Simulation summary

| Crystal | Space group | Theory | Result |
|---|---|---|---|
| rhombohedral Ba3SrMg2Te2O12 | R3m | DFT-r2SCAN | nearest neighbours (Te–O) 1.93 Å; nearest neighbours (Mg–O) 2.10 Å; nearest neighbours (Sr–O) 2.82 Å; nearest neighbours (Ba–O) 2.84 Å |
| orthorhombic Ba(OH)2·H2O | Pmc2_1 | r2SCAN+rVV10 | nearest neighbours (O–H) 0.97 Å; nearest neighbours (Ba–O) 2.78 Å |
| monoclinic PbSnAt4 | P2/m | r2SCAN+rVV10 | nearest neighbours (Sn–At) 3.27 Å; nearest neighbours (Pb–At) 3.31 Å |
| monoclinic TaNi6Cu5 | P2/m | DFT-r2SCAN | nearest neighbours (Ni–Cu) 2.45 Å; nearest neighbours (Cu–Cu) 2.48 Å; nearest neighbours (Ta–Ni) 2.49 Å |
| monoclinic V2O3(SeO4)2 | C2/c | DFT-r2SCAN | nearest neighbours (V–O) 1.56 Å; nearest neighbours (Se–O) 1.61 Å |
| monoclinic LaGa2Br5 | C2/c | r2SCAN+rVV10 | nearest neighbours (Ga–Br) 2.86 Å; nearest neighbours (La–Br) 2.92 Å |
| tetragonal Sr2Ni3IrSb4 | P-4m2 | DFT-r2SCAN | nearest neighbours (Ni–Sb) 2.56 Å; nearest neighbours (Ir–Sb) 2.63 Å; nearest neighbours (Sr–Ni) 3.39 Å |
| monoclinic Gd2Cu(SeO3)4 | P2_1/c | DFT-r2SCAN | nearest neighbours (Se–O) 1.68 Å; nearest neighbours (Cu–O) 1.91 Å; nearest neighbours (Gd–O) 2.39 Å |
| K2Pb5Cl12 | C2/m | r2SCAN+rVV10 | nearest neighbours (Pb–Cl) 2.72 Å; nearest neighbours (K–Cl) 3.03 Å |
| monoclinic HgGeSe | P2_1/m | r2SCAN+rVV10 | nearest neighbours (Ge–Se) 2.61 Å; nearest neighbours (Hg–Ge) 2.89 Å |
| rhombohedral La2Zn15Ga2 | R-3m | DFT-r2SCAN | nearest neighbours (Ga–Ga) 2.56 Å; nearest neighbours (Zn–Zn) 2.57 Å; nearest neighbours (La–Ga) 3.10 Å |
| orthorhombic La3IrO7 | Cmcm | DFT-r2SCAN | nearest neighbours (Ir–O) 1.97 Å; nearest neighbours (La–O) 2.32 Å |
| monoclinic Co4RhPt3 | C2/m | DFT-r2SCAN | nearest neighbours (Co–Co) 2.40 Å; nearest neighbours (Co–Pt) 2.58 Å; nearest neighbours (Rh–Pt) 2.67 Å |
| tetragonal MgNb3Ru4 | I4/mmm | DFT-r2SCAN | nearest neighbours (Nb–Ru) 2.69 Å; nearest neighbours (Mg–Ru) 2.72 Å |
| trigonal Sc3SeI4Cl3 | P3m1 | r2SCAN+rVV10 | nearest neighbours (Sc–Cl) 2.51 Å; nearest neighbours (Sc–Se) 2.61 Å; nearest neighbours (Sc–I) 2.88 Å |
| triclinic C8H6ClN3O | P-1 | r2SCAN+rVV10 | nearest neighbours (C–Cl) 1.74 Å |